Crystal & Symmetry & Theory & Result \\
\hline
hcp Ag & - & r²SCAN+D3(BJ) & cell volume (2 atoms) 33.83 Å³ \\
zircon-type LuPO4 & I41/amd & r²SCAN & unit-cell volume 275.6 Å³; number of atoms in the cell 24 \\
Au2GeP2 & C2/m & r²SCAN & volume of the conventional unit cell 388.0 Å³; number of atoms in the cell 20 \\
KNbBr6 & I-4 & r²SCAN+rVV10 & volume of the conventional unit cell (Z = 2) 535.7 Å³ \\
SiSe2 & P21/c & PBEsol & unit cell volume (36 atoms) 917.3 Å³ \\
Ag2CuMnCl6 & R3 & r²SCAN+U+rVV10 & unit cell volume (hexagonal axes) 655.2 Å³; number of formula units Z 3 \\
Na2HgO2 & I4/mmm & PBE & volume of the conventional unit cell (Z = 2) 161.8 Å³ \\
CsSmCdSe3 & Cmcm & BEEF-vdW & unit-cell volume 824.4 Å³; number of atoms in the cell 24 \\
Na3Bi4 & I-43d & r²SCAN+rVV10 & cell volume (Z = 4) 841.4 Å³ \\
Cs2PtF6 & P-3m1 & PBE & volume of the unit cell 183.8 Å³; number of formula units Z 1 \\
CeAgAs2 & P4/nmm & MACE-MPA-0 (machine-learned potential) & cell volume 172.7 Å³; number of formula units Z 2 \\
PtPdV6Si4 & Pm & r²SCAN & unit cell volume 160.5 Å³; number of formula units Z 1; volume per atom 13.38 Å³ \\
ScZr3Zn4 & P4/mmm & r²SCAN & cell volume (Z = 1) 146.9 Å³; volume per atom 18.36 Å³ \\
IrInSn & Fddd & r²SCAN & unit cell volume (48 atoms) 962.9 Å³ \\
L12 Fe3Ni & - & MACE-MPA-0 (machine-learned potential) & unit cell volume 46.33 Å³; number of formula units Z 1; volume per atom 11.58 Å³ \\
NaInP & P-1 & PBEsol & cell volume V 141.7 Å³; number of formula units Z 2; volume per atom 23.62 Å³ \\
LuNi & Pnma & PET-OMat (a learned potential that was trained on PBE), at its own relaxed structure and not DFT's & unit cell volume 149.0 Å³; number of atoms in the cell 8 \\
ZrWN & Cm & r²SCAN & conventional cell volume (18 atoms) 248.3 Å³ \\
Sc4ZnGa12 & Im-3m & r²SCAN & cell volume 587.5 Å³; number of formula units Z 2 \\
In2SnGeAs2 & P1 & MACE-MPA-0 (machine-learned potential) & unit cell volume 158.6 Å³; number of atoms in the cell 6; volume per atom 26.43 Å³ \\
MgTe & P63/mmc & r²SCAN+rVV10 & unit cell volume (Z = 2) 125.8 Å³ \\
B2 KCl & Pm-3m & PBEsol & unit-cell volume 51.72 Å³; number of atoms in the cell 2 \\
L21 CrCo2Al & - & r²SCAN & volume of the unit cell (16 atoms) 181.8 Å³ \\
Fe5CoP2 & C2 & r²SCAN & cell volume V (32 atoms) 361.0 Å³ \\